orthorhombic Fe4DySi2 (space group Pnnm, no. 58), without spin polarization | r2SCAN | density ρ 8.12 g/cc | Fermi-level density of states 1.435 per eV per atom
Ca<sub>8</sub>La<sub>8</sub>MnFe<sub>8</sub>Ta<sub>7</sub>O<sub>48</sub> (space group P1) | r2SCAN+U | bulk modulus K 158 GPa
FePd<sub>3</sub> (space group Imm2) | r2SCAN | magnetization 0.86 T | DOS spin polarization at E<sub>F</sub> -50 % [experiment: FePd3 (Cu3Au type (L1_2), Pm-3m): saturation moment per atom = 0.975 μB]
NbGe2 (space group Fddd) | PBEsol | near-Fermi-level density of states (DOS, window half-width ≈ 0.2 eV) 0.430 states/eV per atom | isotropic shear modulus μ (Hill approximation) 93.63 GPa | polycrystalline Young's modulus (Hill) 233.4 GPa | Poisson's ratio (Hill) 0.246 | aggregate compressional wave velocity V<sub>P</sub> 5.805 km/s | isotropic aggregate V<sub>S</sub> 3.367 km/s
C<sub>6</sub>H<sub>16</sub>Br<sub>4</sub>Cu<sub>2</sub>N<sub>2</sub> (space group P2<sub>1</sub>/c) | r2SCAN+rVV10 | elastic stiffness constant C<sub>11</sub> 30.8 GPa | elastic stiffness constant C<sub>12</sub> 17.2 GPa | elastic stiffness constant C<sub>13</sub> 13.5 GPa | elastic stiffness constant C<sub>22</sub> 38.0 GPa | elastic stiffness constant C<sub>23</sub> 11.8 GPa | elastic stiffness constant C<sub>33</sub> 37.2 GPa
Ti<sub>3</sub>TaCo<sub>8</sub> (space group R3m) | r2SCAN+DMFT at 600 K with a fixed double counting | relative change in ρ at one-tenth of the assumed scattering rate 78 %
Zn0.933Pd0.067S (space group F-43m), random alloy | r2SCAN | heat of mixing 26.7 meV/atom | interaction parameter Ω 0.859 eV per shared site | net spin magnetic moment per atom 0.03 μB per atom | density ρ 4.26 g/cc | relative volume deviation from Vegard's law -0.2 %
Pt<sub>2</sub>Ag<sub>3</sub>Au<sub>2</sub> (space group C2/m) | r2SCAN | Fermi-level DOS including spin-orbit effects 0.30 per eV per atom
WZ aluminium arsenide, p-type conduction | r2SCAN+SOC | S (900 K, doping 1e+18 cm⁻³) 650 μV/K | S (900 K, doping 1e+19 cm⁻³) 453 μV/K | S (900 K, doping 1e+20 cm⁻³) 264 μV/K | S (900 K, doping 1e+21 cm⁻³) 118 μV/K
WNiP2 (space group P63/mmc) | PBEsol+SOC | temperature coefficient of resistivity at 300 K 0.38 % per K | 77 K resistivity 3.6 uOhm cm | electrical resistivity ρ at 300 K of a 8 nm wire oriented along the most favourable of the three axes 43 uOhm cm | current-weighted electron mean free path at 300 K 9.9 nm | transport relaxation time τ<sub>tr</sub> (Drude model, 300 K) 16 fs | electronic part of the thermal conductivity at 300 K derived from the electrical resistivity via the W–F law 31 W/m-K
Li2H6PtO6 (space group P-3) | G0W0+BSE | refractive index at 589 nm including excitonic effects 1.813
amorphous B55Si45 oxide | r2SCAN+rVV10 (remark: a learned potential made the glass; the cells have voids; this method failed its lab check; its conductivities tend to be low) | 600 K thermal conductivity by the Allen-Feldman (AF) method 0.887 W/m-K
MnPdGa2 (space group P4/mmm) | r2SCAN | shear modulus G 47.5 GPa | modulus of elasticity in tension 126 GPa | negative ratio of transverse to axial strain 0.32 | density ρ 8.71 g/cc | bulk modulus (K) 117 GPa | A^U 0.99
Cu<sub>2</sub>ZnGeTe<sub>4</sub> (space group I-42m), P at infinite dilution | r2SCAN+rVV10 (remark: it replaces Te) | ΔH<sub>sol</sub> at saturation 0.46 eV | volume difference relative to the pure host -20.8 Å³ per solute atom
BaCaZnSb2 (space group Cmc21), at 600 K | r2SCAN+rVV10 | 50% thermal conductivity accumulation frequency 41 cm-1 | 90% thermal conductivity accumulation frequency 110 cm-1
Sc<sub>2</sub>IrCrO<sub>8</sub> (space group Cmmm) | optPBE-vdW | formation energy -2.33 eV atom⁻¹